Calculated properties

| compound | symmetry | functional | result |
|---|---|---|---|
| C6H9N3O5S | Cc | r2SCAN+rVV10 | energy above the ground-state hull 354 meV/atom; cohesive energy of the solid 4.46 eV/atom; crystallographic density Dx 1.69 g/cm3 |
| Gd6TcO12 | R-3, No. 148 | r²SCAN | energy above the ground-state hull 7 meV/atom; cohesive energy of the solid 6.69 eV/atom; crystallographic density Dx 7.69 g/cm3 |
| C20H12O5W | P-1, No. 2 | r2SCAN+rVV10 | energy above the ground-state hull 365 meV/atom; cohesive energy of the solid 5.51 eV/atom; crystallographic density Dx 2.05 g/cm3; spin-orbit-corrected formation energy per atom -0.115 eV/atom |
| K2NpF8 | I4/mmm, No. 139 | r²SCAN | energy above the ground-state hull 25 meV/atom; cohesive energy of the solid 4.40 eV/atom; crystallographic density Dx 3.65 g/cm3; spin-orbit-corrected formation energy per atom -3.232 eV/atom |
| K2PbSnSb2 | P3m1 | r2SCAN+rVV10 | energy above the ground-state hull 93 meV/atom; cohesive energy of the solid 2.66 eV/atom; crystallographic density Dx 5.50 g/cm3; spin-orbit-corrected formation energy per atom -0.324 eV/atom |
| KAgPuTe3 | Cmcm, No. 63 | r2SCAN+rVV10 | energy above the ground-state hull 13 meV/atom; cohesive energy of the solid 3.55 eV/atom; crystallographic density Dx 6.60 g/cm3; spin-orbit-corrected formation energy per atom -0.997 eV/atom |
| CaCo3O(PO4)3 | P21/m | r2SCAN+U | energy above the ground-state hull 36 meV/atom; crystallographic density Dx 3.69 g/cm3 |
| Cs2Ag2ZrSe2S2 | C2 | r2SCAN+rVV10 | energy above the ground-state hull 23 meV/atom; cohesive energy of the solid 4.03 eV/atom; crystallographic density Dx 4.91 g/cm3 |
| C10H22N2O | C2/c, No. 15 | r2SCAN+rVV10 | energy above the ground-state hull 65 meV/atom; cohesive energy of the solid 4.27 eV/atom; crystallographic density Dx 1.20 g/cm3 |
| Na2Ni3O5 | P-1, No. 2 | r2SCAN+U | energy above the ground-state hull 11 meV/atom; crystallographic density Dx 5.24 g/cm3 |
| C10H6Cl6CoN2 | P-4b2, No. 117 | r2SCAN+rVV10 | energy above the ground-state hull 232 meV/atom; cohesive energy of the solid 4.74 eV/atom; crystallographic density Dx 2.13 g/cm3 |
| Na4ZnMnO6 | C2, No. 5 | r2SCAN+U | energy above the ground-state hull 77 meV/atom; crystallographic density Dx 3.95 g/cm3 |
| Mn6O5F7 | P1, No. 1 | r2SCAN+U | energy above the ground-state hull 45 meV/atom; crystallographic density Dx 4.35 g/cm3 |
| Ra(HF2)2 | Fddd, No. 70 | r²SCAN | energy above the ground-state hull 0.0 meV/atom; cohesive energy of the solid 4.12 eV/atom; crystallographic density Dx 4.50 g/cm3; spin-orbit-corrected formation energy per atom -2.741 eV/atom |
| Cs3Hg2CdF9 | P-3m1, No. 164 | r²SCAN | energy above the ground-state hull 0.0 meV/atom; cohesive energy of the solid 3.17 eV/atom; crystallographic density Dx 6.37 g/cm3; spin-orbit-corrected formation energy per atom -2.370 eV/atom |
| Fr2SnTeSe2 | C2/m, No. 12 | r2SCAN+rVV10 | energy above the ground-state hull 0.0 meV/atom; crystallographic density Dx 5.48 g/cm3; spin-orbit-corrected formation energy per atom -0.996 eV/atom |